Computed values

According to GGA-PBE, PdNa2 [P4/nmm] has a unit-cell volume of 145.7 Å³, a number of atoms in the cell of 6 and a volume per atom of 24.29 Å³.
At the r2SCAN meta-GGA level, AlSc4N5 [Immm] shows a unit-cell volume of 217.6 Å³ and a number of formula units Z of 2.
According to r2SCAN meta-GGA, ZnNi5 [P6_3/mcm] has a unit-cell volume of 130.3 Å³ and a number of formula units Z of 2.
At the r2SCAN meta-GGA level, ZnPt2Li [P4/mmm] shows a unit-cell volume of 54.56 Å³, a number of atoms in the cell of 4 and a volume per atom of 13.64 Å³.
At the r2SCAN meta-GGA level, Fe2BaO4 [I4_1/a] shows a unit-cell volume (Z = 4) of 381.1 Å³ and a volume per atom of 13.61 Å³.
According to r2SCAN meta-GGA, AuNaTe [P6_3/mmc] has a unit-cell volume (6 atoms) of 160.1 Å³.
According to GGA-PBEsol, TaVO4 [Pmma] has a unit-cell volume of 213.4 Å³ and a number of atoms in the cell of 12.
At the r²SCAN+rVV10 level, KTaCl6 [P312] shows a unit-cell volume (8 atoms) of 240.8 Å³.
According to r²SCAN+rVV10, AgIn3Se5 [Cm] has a unit-cell volume (54 atoms) of 1496 Å³ and a volume per atom of 27.70 Å³.
At the r2SCAN meta-GGA level, MnFe2Pt [I4/mmm] (remark: not the ground state) shows a unit-cell volume of 108.4 Å³, a number of atoms in the cell of 8 and a volume per atom of 13.56 Å³.
At the GFN1-xTB (tight binding) level, B6N5As [P-6m2] (remark: doubtful: it relaxed to a cell whose proportions differ from the given one's by over 8%) shows a unit-cell volume (Z = 1) of 122.8 Å³.
At the r2SCAN meta-GGA level, Au3InO6 [C2/m] shows a unit-cell volume of 554.0 Å³ and a number of formula units Z of 4.
At the SevenNet-0 (machine-learned potential) level, K2HN [R3m] shows a unit-cell volume (hexagonal axes, Z = 3) of 246.7 Å³ and a volume per atom of 20.56 Å³.
At the r2SCAN meta-GGA level, Mg3LaAs3 [Pnma] shows a unit-cell volume of 674.8 Å³, a number of formula units Z of 4 and a volume per atom of 24.10 Å³.
At the GFN1-xTB (tight binding) level, Cu2MgI4 [I-42m] shows a unit-cell volume of 462.0 Å³, a number of atoms in the cell of 14 and a volume per atom of 33.00 Å³.
At the PET-OMAD-S (machine-learned potential) level, ZnMgSrGe2 [F222] shows a unit-cell volume of 424.0 Å³ and a number of atoms in the cell of 20.
According to GGA-PBEsol, MoWO5 [I4mm] has a unit-cell volume of 245.5 Å³, a number of formula units Z of 2 and a volume per atom of 17.54 Å³.
According to HISS, La2Fe2CSi2 [C2/m] has a unit-cell volume (Z = 2) of 241.9 Å³ and a volume per atom of 17.28 Å³.
At the r2SCAN meta-GGA level, ZrSi64 [P-43m] shows a unit-cell volume (65 atoms) of 1305 Å³.
At the r2SCAN meta-GGA level, antiperovskite CuFe3N shows a unit-cell volume of 54.20 Å³, a number of formula units Z of 1 and a volume per atom of 10.84 Å³.
According to DFT-LDA, Pt4VGe3 [I4/mmm] has a unit-cell volume of 238.3 Å³, a number of formula units Z of 2 and a volume per atom of 14.89 Å³.
At the DFT-LDA level, Sn3SeTe2 [P-3m1] shows a unit-cell volume (Z = 1) of 175.8 Å³.
According to HSEsol, CsK2I3 [I4/mmm] has a unit-cell volume of 578.5 Å³ and a number of atoms in the cell of 12.
According to GGA-PBE, Ag9InGeBi [P3m1] has a unit-cell volume (12 atoms) of 233.0 Å³.